Crystal & Symmetry & Functional & Result \\
\hline
CuMg$_2$Ta & I4/mmm, no. 139 & BLYP & cell volume 287.8 Å³; number of formula units Z 4 \\
AgAuCs$_2$ & I4$_1$/amd, no. 141 & DFT (r2SCAN) & unit cell volume (16 atoms) 818.4 Å³; volume per atom 51.15 Å³ \\
GeRh$_2$SiSr & I4mm, no. 107 & PET-MAD-S 1.6 (machine-learned potential) & cell volume V 186.6 Å³; number of atoms in the cell 10; volume per atom 18.66 Å³ \\
L11 PdPt & - & PET-OMat-S (machine-learned potential) & unit cell volume (hexagonal axes, 6 atoms) 92.25 Å³; volume per atom 15.38 Å³ \\
Pt3ZnGa2 & P4/mmm & DFT (r2SCAN) & volume of the conventional unit cell 87.42 Å³; number of formula units Z 1; volume per atom 14.57 Å³ \\
AgCdITe & Cc, no. 9 & r2SCAN+rVV10 & conventional cell volume 557.1 Å³; number of formula units Z 4 \\
Ge$_2$Si$_4$W$_3$ & C222, no. 21 & DFT (PBEsol) & volume of the unit cell (Z = 2) 249.1 Å³ \\
CuPd$_2$Sn$_4$ & R-3m, no. 166 & DFT (PBEsol) & cell volume V (hexagonal axes) 429.3 Å³; number of formula units Z 3; volume per atom 20.44 Å³ \\
Nd$_5$Te$_2$Tl$_2$ & Cmce, no. 64 & r2SCAN+rVV10 & unit cell volume (36 atoms) 1115 Å³; volume per atom 30.98 Å³ \\
B$_2$Os$_3$Zr & P6/mmm, no. 191 & DFT (PBE) & unit cell volume (Z = 1) 78.12 Å³ \\
Al$_4$CuMo & I4/mmm, no. 139 & PET-MAD-S 1.6 (machine-learned potential) & conventional cell volume 209.7 Å³; number of atoms in the cell 12 \\
Co$_3$Fe$_4$Ni & Im-3m, no. 229 & HSEsol & unit cell volume 184.7 Å³; number of atoms in the cell 16 \\